Zn2NiH4 (Cmmm) | PBEsol | volume of the conventional unit cell (Z = 4) 217.5 Å³ | volume per atom 7.766 Å³
ordered Ti₀.₅Hf₀.₅O₂ (Cmmm, No. 65) | PBEsol | volume of the conventional unit cell 136.1 Å³ | number of atoms in the cell 12
CuGa₂RhS₅ (P1, No. 1) | r²SCAN | volume of the conventional unit cell 875.2 Å³ | number of formula units Z 5 | volume per atom 19.45 Å³
Sn2Ge2SSe3 (Pm) | rev-vdW-DF2 | volume of the conventional unit cell 198.7 Å³ | number of atoms in the cell 8
PbSiAs₂ (I4̄2d, No. 122) | r²SCAN | volume of the conventional unit cell 403.2 Å³ | number of atoms in the cell 16
Sr₂Li₂HfSe₅ (C2/m, No. 12) | r²SCAN | volume of the conventional unit cell 490.3 Å³ | number of atoms in the cell 20 | volume per atom 24.52 Å³
WSiC₂ (P3m1, No. 156) | PBEsol | volume of the conventional unit cell 91.17 Å³ | number of atoms in the cell 8
Ru₁₀SiGe (C2/m, No. 12) | HSEsol | volume of the conventional unit cell 315.2 Å³ | number of formula units Z 2
TaCoMo (P3m1, No. 156) | PBE | volume of the conventional unit cell (Z = 1) 45.57 Å³
Sr₂Cu₃Sn₅ (Ibam, No. 72) | r²SCAN | volume of the conventional unit cell (Z = 4) 948.4 Å³ | volume per atom 23.71 Å³
KLaZrTiO₆ (F4̄3m, No. 216) | PBEsol | volume of the conventional unit cell (40 atoms) 512.5 Å³
Ta₂Ni₄AlGe₅ (I4/mmm, No. 139) | HSE06 | volume of the conventional unit cell (24 atoms) 328.1 Å³
WPtCu (I4mm) | HSEsol | volume of the conventional unit cell (6 atoms) 82.56 Å³
CaMnS₂ (R3m, No. 160) | LDA (remark: not the ground state) | volume of the conventional unit cell (hexagonal axes) 292.3 Å³ | number of atoms in the cell 12 | volume per atom 24.36 Å³
YPdAl₅ (P4/mmm, No. 123) | vdW-DF3-opt1 | volume of the conventional unit cell (Z = 1) 126.6 Å³
Ba₂PtH₆ (Cmce, No. 64) | AM05 | volume of the conventional unit cell (36 atoms) 507.2 Å³
In₂IClBr₄ (P1, No. 1) | rVV10 | volume of the conventional unit cell 260.3 Å³ | number of atoms in the cell 8
Mg₈Sc₁₅IrO₃₂ (R3̄m, No. 166) | r²SCAN0 | volume of the conventional unit cell (hexagonal axes) 1967 Å³ | number of formula units Z 3
RbLi₃S₂ (C2/m, No. 12) | r²SCAN | volume of the conventional unit cell 496.3 Å³ | number of formula units Z 4
Ag₅CdSn₂ (Pmm2, No. 25) | r²SCAN | volume of the conventional unit cell 155.7 Å³ | number of formula units Z 1 | volume per atom 19.46 Å³
Ca4ZnO5 (I4/mmm) | r²SCAN | volume of the conventional unit cell (Z = 2) 262.2 Å³
SrCaCd4Sb4 (C2/m) | PBEsol | volume of the conventional unit cell 575.1 Å³ | number of formula units Z 2
YCrTeO₆ (P3̄1c, No. 163) | r²SCAN | volume of the conventional unit cell (18 atoms) 220.7 Å³
GaSb₄As₅ (Cm, No. 8) | LDA | volume of the conventional unit cell 609.6 Å³ | number of formula units Z 2
Sr₂Ru₄SiGe₃ (Amm2, No. 38) | PBEsol (remark: doubtful: it relaxed to a cell whose proportions differ from the given one's by over 8%) | volume of the conventional unit cell 369.7 Å³ | number of formula units Z 2
Sc2SbS5 (Imm2) | r²SCAN+rVV10 | volume of the conventional unit cell 723.5 Å³ | number of atoms in the cell 32 | volume per atom 22.61 Å³
Cd2Si2PAs3 (C2) | MACE-MPA-0 (machine-learned potential) | volume of the conventional unit cell 383.2 Å³ | number of formula units Z 2
TlFeS₂ (Cc, No. 9) | r²SCAN | volume of the conventional unit cell 396.0 Å³ | number of formula units Z 4
YAuGa (P6₃/mmc, No. 194) | r²SCAN | volume of the conventional unit cell (6 atoms) 124.9 Å³
Cr3Sn (Pm-3n) | r²SCAN | volume of the conventional unit cell 107.3 Å³ | number of atoms in the cell 8
Y3Sc3GaN7 (R3m) | LDA | volume of the conventional unit cell (hexagonal axes) 503.8 Å³ | number of formula units Z 3 | volume per atom 12.00 Å³
Cu5V2O10 (P21/c) | r²SCAN+U+rVV10 | volume of the conventional unit cell 766.4 Å³ | number of atoms in the cell 68 | volume per atom 11.27 Å³